We ran r²SCAN+rVV10 on orthorhombic Bi₂SrBa₂ (Cmc2₁, orthorhombic) (T = 300 K) and found that its phonon frequency below which 50% of the heat is carried for a grain size of 100 nm is 23 1/cm and its phonon frequency below which 90% of the heat is carried for a grain size of 100 nm is 64 1/cm.